Computed values

Within r2SCAN, MgSc2S4 (Fd-3m) is found to have a total magnetic moment per formula unit of 0.00 μB.
Within PBEsol, LaPdGe (I41md) is found to have a total magnetic moment per formula unit of 0.00 μB.
Within r²SCAN+rVV10, triclinic rubidium gallium neptunium chloride Rb$_{2}$GaNpCl$_{6}$ (P$\bar{1}$) is found to have a total magnetic moment per formula unit of 4.0 μB.
Within r²SCAN+rVV10, tetragonal yttrium rhodium telluride Y$_{3}$RhTe$_{4}$ (I$\bar{4}$2d) is found to have a total magnetic moment per formula unit of 0.00 μB.
rhombohedral indium chromium oxide InCrO$_{3}$ (R3c) was studied in WC, where its total magnetic moment per formula unit equals 3.0 μB.
Within HSE06, Be2BPN4 (Pmn21) is found to have a total magnetic moment per formula unit of 0.00 μB.
Within HSE06, orthorhombic Mg$_{2}$AsN$_{3}$ (Cmc2$_{1}$) is found to have a total magnetic moment per formula unit of 0.00 μB.
Within r2SCAN, orthorhombic CrLiSiO$_{4}$ (Imma) is found to have a total magnetic moment per formula unit of 0.00 μB.